Computed values

Mo4S4Se3Te (P3m1) by PBE+D3(BJ) → unit-cell volume 226.7 Å³, number of atoms in the cell 12, volume per atom 18.90 Å³
TiW2Nb2C5 (P3m1) by r2SCAN → unit cell volume (10 atoms) 109.1 Å³
ScNi2Si2 (I4/mmm) by PBEsol → unit-cell volume 135.7 Å³, number of formula units Z 2
K2SbBrCl5 (P-1) by HSEsol → unit-cell volume (18 atoms) 548.1 Å³
Si2C3 (Imm2) by r2SCAN+rVV10 → unit cell volume (Z = 4) 207.5 Å³, volume per atom 10.38 Å³
PaZnBa2O6 (Fm-3m) by r2SCAN → volume of the unit cell (40 atoms) 599.2 Å³, volume per atom 14.98 Å³
Zr3O (R-3c) by PBE → unit-cell volume (hexagonal axes) 433.7 Å³, number of formula units Z 6, volume per atom 18.07 Å³
CuZnCsSe2 (Cmme) by PBEsol → unit cell volume 527.9 Å³, number of atoms in the cell 20, volume per atom 26.40 Å³
AlW2 (P-3m1) by r2SCAN → cell volume (3 atoms) 46.38 Å³
Ga4CdZnO8 (C2/m) by GFN1-xTB (tight binding) → unit cell volume 321.7 Å³, number of formula units Z 2
Sc2AgCuBa4O8 (I4/mmm) by r2SCAN → volume of the conventional unit cell (Z = 2) 612.8 Å³, volume per atom 19.15 Å³
InBiO3 (Cm) by PBEsol → unit cell volume (10 atoms) 159.1 Å³
Cd2SSe (P-4m2) by PBEsol → cell volume V 105.9 Å³, number of formula units Z 1
WRb2OCl5 (I4mm) by r2SCAN → cell volume V 487.2 Å³, number of atoms in the cell 18
HgAuCsTe2 (Cmme) by r2SCAN+rVV10 → unit cell volume (Z = 4) 721.7 Å³
YSc2In2N5 (R3m) by MACE-MPA-0 (machine-learned potential) → unit cell volume (hexagonal axes, Z = 3) 381.5 Å³
AuCu3-type Sn3Y (Pm-3m) by CHGNet 0.3.0 (machine-learned potential) → unit-cell volume 104.6 Å³, number of atoms in the cell 4, volume per atom 26.16 Å³
Nb4WTe2S2 (C2/m) by r2SCAN+rVV10 → cell volume V 335.9 Å³, number of formula units Z 2, volume per atom 18.66 Å³
AgLu22LaBa12O48 (Pm) by r2SCAN → unit cell volume 1268 Å³, number of atoms in the cell 84, volume per atom 15.10 Å³
W2CuRh (Pmm2) by r2SCAN → cell volume (4 atoms) 56.84 Å³
Zr2Al3Ni (R-3m) by PBEsol → volume of the unit cell (hexagonal axes, 18 atoms) 293.1 Å³
TaVO4 (I41md) by PBE → unit cell volume (Z = 4) 269.7 Å³
Tl2TaTi3C2 (P3m1) by MACE-MPA-0 (machine-learned potential) → unit cell volume 126.4 Å³, number of formula units Z 1
Mn2SrAs2 (P-3m1) by r2SCAN → volume of the conventional unit cell (Z = 1) 116.1 Å³